Compound, Symmetry, Functional, Remark, Formation energy [eV/atom]
Cu2Si3Zr2, No. 129, r2SCAN, -, -0.61
C4HgN4S4V, No. 82, vdW-DF-C09, doubtful: it includes the strain energy of another functional's geometry, 0.12
Ag2CrF8Sr, No. 10, r²SCAN+U, -, -2.58
In3VF6, Pnnm, r²SCAN+U, -, -2.38
Li6O7Pu2, No. 2, r²SCAN+U, -, -2.62
CInNb2 MAX phase, -, r2SCAN, -, -0.53
CdMgSe2, P3m1, SevenNet-0 (machine-learned potential), -, -0.94
FeScSe3, Cmme, r²SCAN+rVV10, -, -1.07
BaSb2Te4, No. 43, r²SCAN+rVV10, -, -0.61
AsCu2MgSe4, No. 121, r2SCAN, -, -0.42
PbS4SiSr, No. 11, r²SCAN+rVV10, -, -1.28
Rb2Se5Si2, No. 15, OFR2, doubtful: it includes the strain energy of another functional's geometry, -0.87
Pd2PtB2, C2, HSE06, -, -0.30
B7NP6, No. 119, r²SCAN+D3(BJ), doubtful: it includes the strain energy of another functional's geometry, -0.43
CrB-type GaLu, -, r2SCAN, -, -0.69
PbWF6, I4/m, LAK, doubtful: it includes the strain energy of another functional's geometry, -2.57
BeCd4Te5, No. 82, r2SCAN, -, -0.53
Au4Ga3Sn, Pmm2, r2SCAN, -, -0.12
ordered Sr1.5Ca0.5Zn, No. 123, SevenNet-0 (machine-learned potential), -, -0.13
HfLi2N2, No. 166, r2SCAN, -, -1.31
AlPbZnZr, No. 47, LDA, -, -0.18
Fe7PdPt6, No. 123, HSE06, doubtful: the cell isn't fully relaxed, -0.50
NbRhGe, P-6m2, r2SCAN, -, -0.59
Al2NiO5, No. 15, r²SCAN+U, -, -2.40